Simulation summary

compound; symmetry; theory; result
NaLiVO2; Cm; MACE-MPA-0 (machine-learned potential); "unit cell volume 137.8 Å³; number of formula units Z 2"
BaSrCrBiO6; F-43m; DFT (PBE); unit cell volume (40 atoms) 584.4 Å³
Zn2Cr3AlSe8; R-3m; DFT (r2SCAN); "unit cell volume (hexagonal axes) 879.7 Å³; number of atoms in the cell 42"
MgTa2N3; P63/mcm; DFT (r2SCAN); "unit cell volume 245.3 Å³; number of formula units Z 4"
K2NiF2Br2; C2/m; r2SCAN+rVV10; "unit cell volume 301.5 Å³; number of formula units Z 2"
GaAl2P3; C222_1; hybrid DFT (HSE06); "unit cell volume (24 atoms) 491.8 Å³; volume per atom 20.49 Å³"
NbCoSi; F-43m; M06-SX; "unit cell volume (Z = 4) 172.2 Å³; volume per atom 14.35 Å³"
MgZn3S4; Cm; DFT (PBE); "unit cell volume 334.9 Å³; number of formula units Z 2; volume per atom 20.93 Å³"
Hf2Ni2Sn; P4/mbm; PET-MAD-S 1.6 (machine-learned potential); "unit cell volume (10 atoms) 166.4 Å³; volume per atom 16.64 Å³"
Cs2N3Br; P4/mbm; DFT (PBEsol); "unit cell volume 320.4 Å³; number of formula units Z 2"
In8AlGaAs10; Pm; DFT (PBEsol); unit cell volume (20 atoms) 543.7 Å³
In3Al2N5; P2_1; DFT (r2SCAN); "unit cell volume 265.0 Å³; number of formula units Z 2; volume per atom 13.25 Å³"
Fe2OsAl2; I4/mmm; DFT (r2SCAN); unit cell volume (Z = 2) 130.1 Å³
Hg2Zn2Se3Te; Cm; DFT (PBEsol); "unit cell volume (16 atoms) 429.0 Å³; volume per atom 26.81 Å³"
AgScTiSe4; Imma; r2SCAN+rVV10; unit cell volume (28 atoms) 657.2 Å³
CaPt3Al2; P6/mmm; PET-OMat-S (machine-learned potential); "unit cell volume (6 atoms) 107.9 Å³; volume per atom 17.99 Å³"
In2IBr; Pmmn; r2SCAN+rVV10; "unit cell volume 268.6 Å³; number of formula units Z 2"
SrZrN2; R-3m; MACE-MPA-0 (machine-learned potential); unit cell volume (hexagonal axes, Z = 3) 176.5 Å³
W2TaC3; P-6m2; DFT (r2SCAN); "unit cell volume (Z = 1) 64.46 Å³; volume per atom 10.74 Å³"
antiperovskite Sr3PbO; Pm-3m; optB88-vdW; "unit cell volume 138.0 Å³; number of atoms in the cell 5; volume per atom 27.60 Å³"
SrMgAgSn2; F222; DFT (PBEsol); unit cell volume (Z = 4) 515.1 Å³
NaErO2; R-3m; OFR2; "unit cell volume (hexagonal axes) 159.5 Å³; number of formula units Z 3"
BaCaCdAs2; Cmc21; DFT (PBEsol); "unit cell volume 550.5 Å³; number of formula units Z 4; volume per atom 27.53 Å³"
TiIr2In; I4/mmm; DFT (r2SCAN); "unit cell volume 125.5 Å³; number of formula units Z 2; volume per atom 15.68 Å³"
rhombohedral perovskite KNbO3; -; DFT (PBEsol); "unit cell volume (hexagonal axes) 192.5 Å³; number of formula units Z 3"
LuAgOSe; P4/nmm; DFT (r2SCAN); "unit cell volume 142.1 Å³; number of atoms in the cell 8; volume per atom 17.77 Å³"
CaSiO3-walstromite; -; r2SCAN+rVV10; unit cell volume (30 atoms) 370.5 Å³
ErPtBi; F-43m; PET-OMat-S (machine-learned potential); unit cell volume (Z = 4) 301.7 Å³
SrSnN2; I-42d; DFT (r2SCAN); "unit cell volume 271.8 Å³; number of formula units Z 4"
antiperovskite Mg3SbN; -; DFT (r2SCAN); "unit cell volume (5 atoms) 81.95 Å³; volume per atom 16.39 Å³"
MgAgCl3; R-3; r2SCAN+D3(BJ); unit cell volume (hexagonal axes, 30 atoms) 655.4 Å³
Mn3FePt6; Cm; DFT (r2SCAN); "unit cell volume 294.2 Å³; number of atoms in the cell 20"